At the r²SCAN level, CaUPd6 (space group P4/mmm) shows a formation enthalpy of -0.7 eV per atom.
At the GGA-PBEsol level, Po₂Te₃ (space group R3̄m, #166) shows a formation enthalpy of 0.0 eV per atom.
According to r²SCAN, FeTi₂Ga₂ (space group P4/mbm, #127) (remark: doubtful) has a formation enthalpy of -0.3 eV per atom.
According to DFT-LDA, In₂P₂S₂Te₃Se₃ (space group P1, #1) (remark: doubtful: it includes the strain energy of another functional's geometry) has a formation enthalpy of -0.1 eV per atom.